Sr$_{3}$Ni$_{4}$Al$_{2}$ (space group C2/m) | DFT (r2SCAN) | reflectivity (450 nm) 51 % | reflectivity (550 nm) 52 % | reflectivity (633 nm) 55 % | reflectivity (650 nm) 56 %
NbNiZn (space group P-62m) | DFT (r2SCAN) | reflectivity (450 nm) 57 % | reflectivity (550 nm) 57 % | reflectivity (633 nm) 57 % | reflectivity (650 nm) 58 %